Calculated properties

r2SCAN predicts that Na2In2Bi2Sb5As (Pmn21) has a cell volume V of 786.2 Å³ and a number of formula units Z of 2.